Simulation summary

[r2SCAN and r2SCAN+rVV10] Cd₄TeSe₃ [No. 215]: electronic permittivity = 6.86, ionic permittivity = 3.32, refractive index = 2.62, birefringence = 0.000, reflectance below the gap = 0.200, electronic polarisability = 37.7 Å³ per formula unit
[HSE06] HfTiGe2O8 [I-4], on the lattice of HfZrGe2O8: calculated smallest direct gap = 4.171 eV
[r2SCAN] K₂NHS₂O₇ [No. 14]: hole mass (along b) = 7.0 m_e, hole mass (along c) = 15 m_e
[r2SCAN+rVV10] Li₂CeI₆ [No. 162]: electron density of states mass = 37 m_e, effective density of conduction states at 300 K = 5.6e+21 per cm³, distance to the next conduction band = 0.14 eV, hole mass = 1.6 m_e, hole density of states mass = 2.4 m_e, effective density of valence states at 300 K = 9.1e+19 per cm³
[r2SCAN] Ba₂Ag₅GaAl₄ [No. 38]: states at the Fermi level per eV per atom of its element (Ba 5d) = 0.60, states at the Fermi level per eV per atom of its element (Ag 4d) = 0.043, states at the Fermi level per eV per atom of its element (Ga 4s) = 0.056, states at the Fermi level per eV per atom of its element (Ga 4p) = 0.35, states at the Fermi level per eV per atom of its element (Al 3p) = 0.33
[r2SCAN+U] Ni₄TiGeO₈ [No. 8]: magnetic moment = 0.29 μB/atom
[r2SCAN with HSE06 band edges] CdBeS₂ [No. 122], substitutional Al on the Be site, growth conditions giving the lowest defect formation energy: formation energy with Fermi level in mid gap = -0.31 eV
[r2SCAN] YPt₂Ga₃ [No. 191]: volume = 17.4 Å³/atom